DFT results

## Hg$_{0.25}$Mg$_{0.75}$S$_{0.0625}$Se$_{0.9375}$/In$_{0.5}$Al$_{0.4375}$Ga$_{0.0625}$P$_{0.8125}$Sb$_{0.1875}$ heterojunction (substrate: Zn$_{0.1875}$Mg$_{0.8125}$Se(110))
HSE06 + SOC results
valence band offset (first layer relative to the second layer): -1.029 eV
theoretical energy gap of the first layer: 2.206 eV
theoretical energy gap of the second layer: 1.595 eV

## IrNdSi$_3$ (space group I4mm, tetragonal)
r2SCAN meta-GGA results
ε$_2$^inter(3 eV): 19
ε$_2$^inter(5 eV): 8.7

## CeLi$_3$S$_3$ (space group R$\bar{3}$, rhombohedral)
r2SCAN meta-GGA results
depth of the opposite-spin VBM below the overall VBM: 2.08 eV
E$_{CBM}$(opposite spin) − E$_{CBM}$: 0.52 eV

## ordered GaTe$_{0.5}$S$_{0.5}$ (space group P$\bar{3}$m1, trigonal), -1.6% [1$\bar{1}$00] uniaxial strain
rev-vdW-DF2 results
ΔE vs. the undeformed cell: 1.511 meV per atom
axial stress under uniaxial loading (tensile positive): -1.164 GPa

## ordered In$_{0.25}$Al$_{0.75}$Sb$_{0.5}$P$_{0.5}$ (space group P3m1, trigonal)
DFT (PBEsol) results
softest optical mode frequency at q = 0 (negative if unstable): 38.21 cm-1

## NiCoSc$_2$ (space group P4/mmm, tetragonal)
r2SCAN meta-GGA results
elastic stiffness C11: 184 GPa
elastic stiffness C12: 64.1 GPa
elastic stiffness C13: 67.4 GPa
elastic stiffness C33: 195 GPa
elastic stiffness C44: 60.1 GPa
elastic stiffness C66: 67.8 GPa

## Ba6PtCuAu2 (space group R3)
r2SCAN meta-GGA results
number of 5d electrons per gold atom in filled states: 9.9
occupied Au 5d band center relative to the Fermi level: -4.76 eV

## Ca$_2$GeSe$_3$ (space group Immm, orthorhombic), n-type conduction
HSE06 + SOC results
S (900 K, doping 1e+18 cm⁻³): -623 μV/K
S (900 K, doping 1e+19 cm⁻³): -425 μV/K
S (900 K, doping 1e+20 cm⁻³): -232 μV/K
S (900 K, doping 1e+21 cm⁻³): -76 μV/K

## C$_{24}$H$_{34}$N$_2$O$_2$Si$_2$ (space group P$\bar{1}$, triclinic)
r2SCAN+rVV10 results
E(VB) − E(VB−1): 0.10 eV

## Ca$_2$SrO$_3$ (space group P$\bar{3}$m1, trigonal), (10$\bar{1}$0) facet, 12.0 Å thick layer
DFT (PBEsol) results
surface IP: 2.90 eV

## Ag$_2$Y$_2$Sr$_3$O$_5$Se$_2$ (space group I4/mmm, tetragonal)
SevenNet-l3i5 (machine-learned potential) results
G$_{Hill}$: 23.41 GPa
Hill-averaged Young's modulus: 63.36 GPa
C$_{11}$: 113.7 GPa
C$_{12}$: 94.58 GPa
C$_{13}$: 42.87 GPa
C$_{33}$: 88.44 GPa

## Rh$_3$Nb$_2$Mn (space group P4/mmm, tetragonal)
DFT-LDA results
remark: not the ground state
DOS near E$_F$ (about ±0.2 eV): 0.938 states/eV per atom
degree of spin polarisation around E$_F$: 13.84 %
largest local magnetic moment (spin contribution): 3.525 μB

## Hf$_4$C$_2$AsSe (space group P$\bar{6}$m2, hexagonal)
HSE12s+SOC results
DOS near E$_F$ (about ±0.2 eV): 0.283 states/eV per atom

## CsSr2PuCl8 (space group Pmmm)
r2SCAN+rVV10 shifted to the HSE06 gap results
long-wavelength refractive index: 1.67
high-frequency dielectric constant ε$_∞$: 2.80
n(589 nm): 1.69
long-wavelength birefringence: 0.018
birefringence Δn at 589 nm: 0.019
V-number: 55

## YHfSn (space group P4/nmm)
r2SCAN meta-GGA results
magnetic moment per atom: 0.02 μB per atom

## Sr$_{19}$O$_{20}$ (space group P4/n, tetragonal)
r2SCAN meta-GGA results
ρ: 4.80 g/cm³
energy above the convex hull of competing phases: 90 meV per atom
E$_{coh}$: 5.15 eV atom⁻¹

## 2D heterostructure PtSTe/InSe
r2SCAN+rVV10 results
adhesion energy: 13.0 meV Å⁻²
interlayer distance: 3.70 Å
interface dipole barrier: -0.0589 eV

## GePS (space group Pnma, orthorhombic), temperature: 300
HSE06 hybrid DFT results
HSE06 lattice thermal conductivity κ$_{lat}$ in the c direction at 300 K from the phonon Boltzmann equation: 6.25 W m⁻¹ K⁻¹

## brannerite-type V$_2$MgO$_6$ (space group C2/m, monoclinic), (010) facet, outermost layer V2MgO6, subsurface V2MgO6, from the bulk band edges
HSE06 hybrid DFT results
surface IP: 8.25 eV

## Au$_2$Cu$_5$ (space group C2/m, monoclinic)
r2SCAN meta-GGA results
N(E$_F$) with SOC: 0.28 per eV per atom

## WZ InP
r2SCAN and r2SCAN+rVV10 results
largest linear electro-optic coefficient: 2.75 pm/V
maximum n³r: 79.8 pm/V
maximum electro-optic figure of merit n³r/ε (ε along the field): 6.37 pm/V

## P63/mmc BN(0001) on R-3m NaLuS2(0001)
r2SCAN+rVV10 with HSE06 band edges results
valence band offset (film relative to the substrate): -3.20 eV
conduction band offset (film relative to the substrate): -0.926 eV

## CsLiHgS2 (space group Cmme), La on Hg's site
HSE06 hybrid DFT results
(−/+) thermodynamic transition level above the valence band edge: 2.30 eV
(−/+) thermodynamic transition level below the conduction band edge: 1.19 eV

## ordered Hg$_{0.125}$Zn$_{0.875}$Se (space group Pm, monoclinic)
r2SCAN meta-GGA results
unit-cell edge length a: 7.021 Å
b: 4.043 Å
unit-cell edge length c: 13.45 Å

## GaAs(001)–Nb$_2$AlC interface
r2SCAN meta-GGA results
energy per unit interface area: 0.64 J/m²

## SnZnSb$_2$ (space group I$\bar{4}$2d, tetragonal), -3% [110] uniaxial strain
DFT (PBEsol) results
cell volume per atom: 30.6 Å³ per atom

## Fm-3m Pd(100) on Pnma Ca2GeO4(010)
r2SCAN+rVV10 results
shortest interatomic distance across the interface: 2.16 Å
potential step due to the interface dipole: 1.94 eV

## Hf4ZnSn (space group P4/nmm), 2 + 2 superlattice
vdW-DF3-opt1 results
DOS near E$_F$ (about ±0.4 eV): 0.690 states/eV per atom

## Ga$_4$RuNi$_3$Y$_2$ (space group P$\bar{4}$m2, tetragonal)
r2SCAN meta-GGA results
bare intraband plasma frequency ħω_p: 4.19 eV
smallest principal Drude plasma energy ħω_p: 3.12 eV
lowest plasmon energy ħω_pl: 14.29 eV
quasi-static Q$_{LSPR}$ (−ε$_1$/ε$_2$) at 633 nm: 0.46
fraction of incident sunlight absorbed by an opaque specimen: 37 %
light transmittance τ$_v$ of a 10 nm layer: 29 %

## Ti3Rh6Fe2Co (space group C2/m)
r2SCAN meta-GGA results
remark: doubtful
ΔH$_f$: -0.57 eV atom⁻¹

## ordered AlSeBr$_{0.25}$Cl$_{0.25}$I$_{0.5}$ (space group P1, triclinic)
HSE06+D3(BJ) results
theoretical direct band gap: 2.852 eV
G$_{Hill}$: 10.22 GPa
Hill-averaged Young's modulus: 25.48 GPa
ν$_{VRH}$: 0.246

## SrLa$_4$Pb$_2$GeBi (space group C2/m, monoclinic), (131) facet
r2SCAN meta-GGA results
surface energy: 0.84 J/m²